First-principles data

Cr3SeI4Cl3 (P3m1) / r²SCAN+U+rVV10 / Curie point temperature 81 K / magnetic transition temperature from mean-field theory (MFT) 231 K / Weiss temperature 231 K / energy width of the spin-wave spectrum 60 meV
AgRuO4 (silver ruthenium oxide) (No. 88) / DFT-r2SCAN / atomic volume 13 Å³/atom
Cd1 Ga4 P4 S1 (No. 160) / DFT-r2SCAN (remark: signs depend on the cell's orientation) / ionic part of the EO coefficient r33 0.53 pm/V / ionic part of the EO coefficient r22 -0.38 pm/V / ionic part of the EO coefficient r51 -0.15 pm/V / ionic part of the EO coefficient r13 -0.23 pm/V
Bi2NiO6 (bismuth nickel oxide) (No. 136) / r²SCAN+U / formation energy from the elements -1.1 eV atom⁻¹
Cu2 Ge1 K2 S4 (No. 13) / DFT-r2SCAN / static ε_r 11
Mg2TeS (I-42d), temperature: 300, mass of: S, mass: 127.6 / Boltzmann equation in r²SCAN+rVV10, with S's mass set to 127.6 / coherence fraction κ_C/(κ_P + κ_C) at 300 K from r2SCAN BTE calculations with one element's mass modified 1.65 % / 4-phonon to total scattering rate ratio τ_4ph⁻¹/τ_tot⁻¹ for heat-carrying modes with one element's mass rescaled (phonon BTE, r2SCAN, 300 K) 13.4 % / phonon MFP at 50% κ_L accumulation at 300 K from the r2SCAN BTE with the atomic mass of one element modified 73.2 nm / lattice thermal conductivity along the a axis at 300 K from the Boltzmann transport equation in r2SCAN with the atomic mass of one element changed 12.95 W/m-K / b-axis lattice thermal conductivity at 300 K (BTE, r2SCAN) with the atomic mass of one element changed 12.95 W/m-K / lattice thermal conductivity along the c axis at 300 K (BTE, r2SCAN, one element's mass modified) 11.96 W/m-K
Pd5Cu2Au5 (C2/m) / DFT-r2SCAN / B_0 168 GPa
YInGa2Br6 (yttrium indium gallium bromide) (No. 146) / r²SCAN+rVV10 / average net Bader charge per Y atom 2.08 e / average net Bader charge per In atom 0.77 e / average net Bader charge per Ga atom 0.69 e / average net Bader charge per Br atom -0.70 e
TlGaSe2 (thallium gallium selenide) (No. 140) / r²SCAN+rVV10 / principal component of the electric field gradient at the selenium site -17.2 ×10²¹ V/m² / selenium electric field gradient (EFG) asymmetry parameter 0.79
Ga2Se5 (C2/m) / r²SCAN+rVV10 (remark: has imaginary modes) / phonon ω_min (imaginary modes negative) -67 1/cm / frequency of the highest phonon mode 314 1/cm
Cs2Hg2NiBr8 (cesium mercury nickel bromide) (No. 2) / r²SCAN+U+rVV10 shifted to the HSE06 gap / refractive index extrapolated to infinite wavelength 1.93 / electronic contribution to the dielectric constant 3.73 / 589 nm refractive index 2.00 / zero-frequency electronic birefringence Δn(0) 0.227 / double refraction for 589 nm light 0.267 / direct absorption onset at α = 1 μm⁻¹ 3.07 eV
Cd1 F6 Si1 (No. 148), -2% (10-10) biaxial strain / DFT-PBEsol / minimum optical phonon frequency ω_min at the Γ point (imaginary modes negative) 114.1 1/cm
C14H11ClN2O4S (No. 4) / r²SCAN+rVV10 / average net Bader charge per C atom 0.16 e / average net Bader charge per H atom 0.25 e / average net Bader charge per O atom -1.30 e / average net Bader charge per N atom -1.37 e / average net Bader charge per S atom 3.22 e / average net Bader charge per Cl atom -0.23 e
AuTi2S4 (gold titanium sulfide) (No. 227) / DFT-r2SCAN / lightness in the CIE L*a*b* color space 67 / CIELAB red-green coordinate a* 2 / b* coordinate in CIELAB colour space -4 / CIELAB chroma C* 4
Cs2MnFe(CN)6 (Fm-3m) / DFT-r2SCAN / modulus of rigidity (G) 14.1 GPa / Young's modulus 38.9 GPa / negative ratio of transverse to axial strain 0.38 / ρ 3.07 g/cm^3 / bulk modulus under hydrostatic loading 54.7 GPa / universal anisotropy 6.0
Fe1 Lu1 O6 Po1 (No. 163) / r²SCAN+U / principal component of the electric field gradient at the lutetium site -1.66 ×10²¹ V/m² / lutetium electric field gradient (EFG) asymmetry parameter 0.01 / Lu NQCC (absolute value) 140 MHz / max. NQR freq. (Lu) 30.0 MHz / principal component of the electric field gradient at the iron site 1.92 ×10²¹ V/m² / iron electric field gradient (EFG) asymmetry parameter 0.00
Cd4HgS3Te2 (R3m), +6.75% shear strain between [11-20] and [1-100] / DFT-r2SCAN / average nearest-neighbor distance ⟨d_NN⟩ 2.624 angstrom / shortest center-to-vertex distance in the S coordination polyhedron 2.531 angstrom / d_max from S to its first coordination shell 2.634 angstrom
intermetallic La2RuSn4 (No. 38) / DFT-r2SCAN / elastic modulus c44 26.0 GPa / elastic modulus c55 25.5 GPa / elastic modulus c66 39.2 GPa
Pd2O3 (palladium oxide) (No. 65) / DFT-r2SCAN / bare Drude plasma energy 2.01 eV / lowest of the three principal unscreened plasma energies 1.46 eV / ħω of the lowest plasmon 6.45 eV / solar energy absorption of an opaque layer 55 % / daylight transmittance of a 10 nm film 32 % / energy width ΔE of the hyperbolic window 0.00 eV
LaCo4B4 (lanthanum cobalt boride) (No. 86) / r²SCAN+rVV10 / calculated band gap 0.0 eV
cubic Y2O3, v_{Y}–Zr_{Y} complex / DFT-HSE06 (remark: shallow levels aren't counted) / minimum stable charge -2 e
RbAu(IO3)4 (C2) / DFT-r2SCAN / frequency of the highest phonon mode 830 1/cm / highest LO phonon frequency at Γ 830 1/cm / average phonon frequency 329 1/cm / θ_D (from mean phonon frequency) 632 K / maximum phonon gap width Δω_max 138 1/cm / zero-point vibrational energy 61.3 meV per atom
MgMn2(PO4)2F2 (P1) / r²SCAN+U / principal component of the electric field gradient at the magnesium site -1.32 ×10²¹ V/m² / magnesium electric field gradient (EFG) asymmetry parameter 0.43 / Mg NQCC (absolute value) 6.34 MHz / max. NQR freq. (Mg) 1.84 MHz
hcp Al (P63/mmc) / DFT (LDA) / density of states N(E) averaged over approximately E_F ± 0.4 eV 0.422 states/eV per atom